Simulation summary

formula & theory & remark & ratio of the best direction's lattice thermal conductivity to the worst's at 300 K by the Boltzmann equation in r2SCAN+U & lattice thermal conductivity in r2SCAN+U at 300 K in the worst direction [W/(m K)] & mean lattice thermal conductivity at 300 K by the Boltzmann equation in r2SCAN+U [W/(m K)] \\
\hline
9R-BaMnO$_3$ & Boltzmann equation in r2SCAN+U & without scattering by spins & 1.20 & 5.92 & 6.32 \\